{"formula": "manganese phosphide (Mn3P4)", "sg": "C2/m, no. 12", "xc": "DFT (r2SCAN)", "elastic tensor component C44 [GPa]": 101, "elastic tensor component C55 [GPa]": 108, "elastic tensor component C66 [GPa]": 113, "elastic tensor component C15 [GPa]": -26.6, "elastic tensor component C25 [GPa]": 25.2, "elastic tensor component C35 [GPa]": 12.0}
{"formula": "copper nickel fluoride (Cu2NiF5)", "sg": "Cmcm, no. 63", "xc": "r2SCAN+U", "elastic tensor component C11 [GPa]": 171, "elastic tensor component C12 [GPa]": 48.7, "elastic tensor component C13 [GPa]": 58.0, "elastic tensor component C22 [GPa]": 89.4, "elastic tensor component C23 [GPa]": 58.6, "elastic tensor component C33 [GPa]": 119}
{"formula": "strontium palladium oxide (Sr6Pd5O15)", "sg": "C2, no. 5", "xc": "DFT (r2SCAN)", "elastic tensor component C46 [GPa]": 8.4}
{"formula": "intermetallic Mg4InGa", "sg": "C2/m, no. 12", "xc": "DFT (r2SCAN)", "elastic tensor component C11 [GPa]": 69.7, "elastic tensor component C12 [GPa]": 30.4, "elastic tensor component C13 [GPa]": 37.7, "elastic tensor component C22 [GPa]": 76.1, "elastic tensor component C23 [GPa]": 30.1, "elastic tensor component C33 [GPa]": 80.9}